DFT results

r2SCAN+D3(BJ) gives α-As (biaxially strained by +2.4% in the (0001) plane) a strain energy of 11.21 meV/atom and a direction-averaged in-plane stress σip (positive for tension) of 3.446 GPa. r2SCAN meta-GGA gives Y3InS6 (space group Cmc2_1, #36) (under uniaxial strain of -0.75% in the [100] direction) a strain energy of 0.535 meV/atom and a uniaxial tensile stress (negative in compression) of -0.906 GPa. MACE-MPA-0 (machine-learned potential) predicts that Mg2PdAl (space group P4/mmm, #123) (under uniaxial strain of -2.4% in the [100] direction) has a strain energy of 1.315 meV/atom and a uniaxial tensile stress (negative in compression) of -0.956 GPa. EAM (force field) gives Ni3Pt4Cu (space group P4/mmm, #123) (under uniaxial strain of +1% in the [001] direction) a strain energy of 0.283 meV/atom and a uniaxial tensile stress (negative in compression) of 0.732 GPa. DFT (PBEsol) gives ZnHgSSe (space group P3m1, #156) (-4.5% (10-10) biaxial strain, out-of-plane dimension fixed) a strain energy of 49.93 meV/atom and a direction-averaged in-plane stress σip (positive for tension) of -7.789 GPa. CHGNet 0.3.0 (machine-learned potential) gives RbKC2O2 (space group Cmcm, #63) (+3% [010] uniaxial strain, lateral dimensions fixed) a strain energy of 2.762 meV/atom and a uniaxial tensile stress (negative in compression) of 1.463 GPa. r2SCAN meta-GGA predicts that AgGaSe2O8 (space group C2/m, #12) (under uniaxial strain of +3.6% in the [001] direction) has a strain energy of 1.690 meV/atom and a uniaxial tensile stress (negative in compression) of 1.420 GPa. r2SCAN+D3(BJ) predicts that Bi2STeCl2 (space group P3m1) (+2% uniaxial strain along [0001]) has a strain energy of 0.666 meV/atom and a uniaxial tensile stress (negative in compression) of 0.341 GPa. DFT-LDA predicts that β-ZnMoO4 (under uniaxial strain of +3% in the [001] direction) has a strain energy of 5.875 meV/atom and a uniaxial tensile stress (negative in compression) of 6.002 GPa. r2SCAN meta-GGA gives Li5CuO4 (space group C2/m, #12) (biaxially strained by -0.5% in the (100) plane) a strain energy of 0.250 meV/atom and a direction-averaged in-plane stress σip (positive for tension) of -0.856 GPa. MACE-MPA-0+D3(BJ) (machine-learned potential) predicts that chalcopyrite CuAlTe2 (biaxially strained by +3% in the (100) plane) has a strain energy of 9.090 meV/atom and a direction-averaged in-plane stress σip (positive for tension) of 1.728 GPa. PET-OMAD-S (machine-learned potential) gives Au3Cu (space group I4/mmm, #139) (biaxially strained by -2.4% in the (100) plane) a strain energy of 5.035 meV/atom and a direction-averaged in-plane stress σip (positive for tension) of -2.246 GPa. DFT (PBEsol) predicts that CuAu-ordered CuInS2 (space group P-4m2) (+3% biaxial strain in the (110) plane, other dimensions held) has a strain energy of 17.55 meV/atom and a direction-averaged in-plane stress σip (positive for tension) of 4.229 GPa. PET-OMat-S (machine-learned potential) predicts that AlB2-type CrB2 (space group P6/mmm, #191) (biaxially strained by +1.5% in the (0001) plane) has a strain energy of 5.756 meV/atom and a direction-averaged in-plane stress σip (positive for tension) of 8.141 GPa. EAM (force field) gives Zr2Co2Ni (space group Immm, #71) (+1.6% (001) biaxial strain, out-of-plane dimension fixed) a strain energy of 7.564 meV/atom and a direction-averaged in-plane stress σip (positive for tension) of 4.841 GPa. SOGGA gives MgCdHg2Se4 (space group P3m1, #156) (biaxially strained by -2% in the (0001) plane) a strain energy of 5.722 meV/atom and a direction-averaged in-plane stress σip (positive for tension) of -1.610 GPa. MACE-MPA-0 (machine-learned potential) gives rock salt ScSe (biaxially strained by -2% in the (001) plane) a strain energy of 11.07 meV/atom and a direction-averaged in-plane stress σip (positive for tension) of -4.673 GPa. r2SCAN meta-GGA predicts that InGa3P3As (space group R3m, #160) (biaxially strained by -0.5% in the (0001) plane) has a strain energy of 0.600 meV/atom and a direction-averaged in-plane stress σip (positive for tension) of -0.873 GPa. r2SCAN+D4 predicts that InGa2AlAs4 (space group Amm2) (-1% uniaxial strain along [100]) has a strain energy of 0.816 meV/atom and a uniaxial tensile stress (negative in compression) of -1.104 GPa. r2SCAN+D4 gives Sb4Te3 (space group R-3m, #166) (under uniaxial strain of -3% in the [11-20] direction) a strain energy of 4.710 meV/atom and a uniaxial tensile stress (negative in compression) of -1.588 GPa. r2SCAN meta-GGA gives Ga2AlP2As (space group Imm2) (+3% biaxial strain in the (010) plane, other dimensions held) a strain energy of 22.50 meV/atom and a direction-averaged in-plane stress σip (positive for tension) of 5.435 GPa. PET-OMAD-S (machine-learned potential) gives InCuTiCl6 (space group P312, #149) (biaxially strained by -0.75% in the (0001) plane) a strain energy of 0.357 meV/atom and a direction-averaged in-plane stress σip (positive for tension) of -0.293 GPa. r2SCAN meta-GGA predicts that AgZn2InO4 (space group I-42m, #121) (under uniaxial strain of -2% in the [110] direction) has a strain energy of 1.310 meV/atom and a uniaxial tensile stress (negative in compression) of -1.521 GPa. r2SCAN meta-GGA gives C54 TiSi2 (space group Fddd, #70) (under uniaxial strain of +1.2% in the [001] direction) (remark: doubtful) a strain energy of 2.274 meV/atom. r2SCAN+D4 gives CsCl-type KH (space group Pm-3m) (-1.2% biaxial strain in the (001) plane) a strain energy of 0.962 meV/atom and a direction-averaged in-plane stress σip (positive for tension) of -0.703 GPa. Stillinger-Weber (force field) predicts that CdHg2Zn2Se5 (space group R3m, #160) (+3.6% (0001) biaxial strain, out-of-plane dimension fixed) has a strain energy of 28.22 meV/atom and a direction-averaged in-plane stress σip (positive for tension) of 4.600 GPa. GFN1-xTB (tight binding) predicts that ordered Sn0.375Si0.125Ge0.5 (space group Amm2, #38) (biaxially strained by +1% in the (100) plane) has a strain energy of 1.546 meV/atom and a direction-averaged in-plane stress σip (positive for tension) of 0.991 GPa. r2SCAN meta-GGA gives AgBC4N4 (space group P-43m, #215) (+1.6% [001] uniaxial strain, lateral dimensions fixed) a strain energy of 0.096 meV/atom and a uniaxial tensile stress (negative in compression) of 0.630 GPa. TM predicts that Ir3Ga2Al (space group P4/mmm, #123) (biaxially strained by +0.75% in the (001) plane) has a strain energy of 1.866 meV/atom and a direction-averaged in-plane stress σip (positive for tension) of 2.707 GPa. DFT (PBEsol) gives CuAgGeS2Te (space group Cm, #8) (+3% (010) biaxial strain, out-of-plane dimension fixed) (remark: doubtful: two programs disagree under PBEsol) a strain energy of 17.68 meV/atom. r2SCAN+D3(BJ) predicts that Ti2Pt2S3Se5 (space group Pm, #6) (+2.25% [001] uniaxial strain, lateral dimensions fixed) has a strain energy of 0.862 meV/atom and a uniaxial tensile stress (negative in compression) of 0.615 GPa. SevenNet-l3i5 (machine-learned potential) predicts that TiCo2Pt (space group P4/mmm, #123) (biaxially strained by -0.75% in the (001) plane) has a strain energy of 1.173 meV/atom and a direction-averaged in-plane stress σip (positive for tension) of -1.965 GPa.